Computed values

PtRu$_{3}$ (space group Pm-3m) by MACE-MPA-0 (machine-learned potential) -> unit cell volume 56.86 Å³, number of formula units Z 1
BeBr2 (space group Ibam) by PBE+D3(BJ) -> unit cell volume (12 atoms) 315.5 Å³
LiAlSiS4 (space group Pc) by DFT (r2SCAN) -> unit cell volume (14 atoms) 297.2 Å³
ordered Cs$_{0.75}$K$_{0.25}$F (space group Pm-3m) by DFT-PBEsol -> unit cell volume 199.7 Å³, number of atoms in the cell 8
PtHfS$_{2}$Se$_{2}$ (space group C2/m) by PBE+D3(BJ) -> unit cell volume (Z = 2) 252.8 Å³
Sn$_{2}$LaNaO$_{6}$ (space group I-42m) by DFT (r2SCAN) -> unit cell volume 257.8 Å³, number of atoms in the cell 20
Cr$_{12}$Lu$_{2}$As$_{7}$ (space group Pm) by DFT-PBE -> unit cell volume 314.2 Å³, number of atoms in the cell 21
Sn$_{2}$Cr$_{2}$S$_{5}$ (space group P1) by r2SCAN+rVV10 -> unit cell volume (72 atoms) 1505 Å³